Simulation summary

* RbDyO2 [R-3m]: PBE density 6.64 g/cm³, energy above competing phases -79 meV/atom